Computed values

| formula | symmetry | functional | conventional cell volume [Å³] | number of formula units Z | volume per atom [Å³] |
|---|---|---|---|---|---|
| tetragonal ZrHfSc$_6$Mg$_4$ | I4/mmm | HISS | 570.1 | 2 | 23.75 |